CaZn (Cmcm) by DFT (PBEsol) → conventional cell volume 202.3 Å³, number of formula units Z 4, volume per atom 25.28 Å³
InAlN2 (P3m1) by DFT-LDA → conventional cell volume 50.13 Å³, number of atoms in the cell 4, volume per atom 12.53 Å³
PrZrCl7 (P-1) by r2SCAN+rVV10 → conventional cell volume (Z = 2) 518.9 Å³, volume per atom 28.83 Å³
Co5PdNi4 (P3m1) by DFT (PBEsol) → conventional cell volume 109.0 Å³, number of atoms in the cell 10
Zr2TaNbB4 (Pmm2) by r2SCAN meta-GGA → conventional cell volume 98.96 Å³, number of formula units Z 1
zirconium orthogermanate (ZrGeO4) (Cm) by PBEsol+U → conventional cell volume 313.6 Å³, number of formula units Z 4
GaScO3 (R3c) by PET-OMAD-S (machine-learned potential) → conventional cell volume (hexagonal axes, 30 atoms) 317.8 Å³
BaPbBiSbO6 (R3) by r2SCAN meta-GGA → conventional cell volume (hexagonal axes, Z = 3) 476.1 Å³
CsAgAlF6 (C2) by r2SCAN meta-GGA → conventional cell volume 333.3 Å³, number of atoms in the cell 18
platinum monoboride (PtB) (C2/m) by r2SCAN+rVV10 → conventional cell volume 92.17 Å³, number of formula units Z 4, volume per atom 11.52 Å³
rock-salt HfC (Fm-3m) by PET-MAD-S 1.6 (machine-learned potential) → conventional cell volume 100.0 Å³, number of atoms in the cell 8
Sc2Cu6Al (P-3m1) by r2SCAN meta-GGA → conventional cell volume (9 atoms) 130.0 Å³
HfTi3Pt18In2 (I4mm) by PET-OMAD-S (machine-learned potential) → conventional cell volume 735.2 Å³, number of formula units Z 2
Na2LiHgCl5 (Cmc21) by r2SCAN+rVV10 → conventional cell volume 807.1 Å³, number of atoms in the cell 36
BaSrBi3 (Pnna) by r2SCAN+rVV10 → conventional cell volume 735.0 Å³, number of formula units Z 4, volume per atom 36.75 Å³
Au2ScRuO6 (Imma) by r2SCAN meta-GGA → conventional cell volume (Z = 4) 495.6 Å³, volume per atom 12.39 Å³
PbZnSnTe3 (Imm2) by HSEsol → conventional cell volume (Z = 2) 348.5 Å³
ordered CsI0.5Br0.5 (Fm-3m) by DFT (PBEsol) → conventional cell volume 679.0 Å³, number of atoms in the cell 16
LaAg3AuIn (R3m) by HSE06 hybrid DFT → conventional cell volume (hexagonal axes) 384.2 Å³, number of formula units Z 3, volume per atom 21.34 Å³
PbSb (P4/mmm) by DFT (PBEsol) → conventional cell volume (Z = 1) 61.01 Å³
CdMgSSe (P3m1) by PET-OMat-S (machine-learned potential) → conventional cell volume (4 atoms) 106.0 Å³, volume per atom 26.50 Å³
rock-salt silicon monotelluride by r2SCAN+rVV10 → conventional cell volume (8 atoms) 190.8 Å³
AgAu2TaTe4 (Pma2) by r2SCAN+rVV10 → conventional cell volume (16 atoms) 491.0 Å³
Hf2NbPb (P42/mmc) by r2SCAN meta-GGA → conventional cell volume 168.6 Å³, number of formula units Z 2